Formula, Symmetry, Method, Result
HfAuGa, F-43m, r²SCAN, unit-cell volume 239.8 Å³; number of formula units Z 4; volume per atom 19.98 Å³
Pb7In16SnO40, Fmm2, r²SCAN, conventional cell volume 3807 Å³; number of formula units Z 4; volume per atom 14.87 Å³
Ir2VNbO8, "Immm, orthorhombic", GGA-PBEsol, volume of the conventional unit cell 255.6 Å³; number of atoms in the cell 24; volume per atom 10.65 Å³
AgGa5O8, F-43m, r²SCAN+rVV10, unit cell volume (Z = 4) 603.7 Å³; volume per atom 10.78 Å³
PtPd3SiGe3, Pm, vdW-DF2, cell volume (8 atoms) 150.1 Å³
Cr7V, "I4/mmm, tetragonal", HSE03, cell volume 181.0 Å³; number of formula units Z 2; volume per atom 11.31 Å³
ZrTaNb2N4, P4mm, PET-OMat-S (machine-learned potential), unit cell volume (Z = 1) 89.94 Å³
alpha-carbon monoxide, -, r²SCAN+D3(BJ)-ATM, cell volume V 168.1 Å³; number of atoms in the cell 8; volume per atom 21.01 Å³
WV5C3, "P3m1, trigonal", r²SCAN+SOC, conventional cell volume (Z = 1) 99.56 Å³; volume per atom 11.06 Å³
GaCuYCa, "F-43m, cubic", HSEsol, unit cell volume (16 atoms) 352.4 Å³
PbCdCs2O4, "P-1, triclinic", GGA-PBEsol, unit cell volume (24 atoms) 422.3 Å³
Ca2BaO3, "Immm, orthorhombic", HSE, volume of the unit cell (12 atoms) 203.1 Å³